Calculated properties

crystal	theory	electron Frohlich coupling	electron polaron binding [meV]	hole Frohlich coupling	hole polaron binding [meV]	mean longitudinal polar phonon [meV]
double perovskite lanthanum magnesium titanate	r2SCAN	4.01	300	3.74	280	71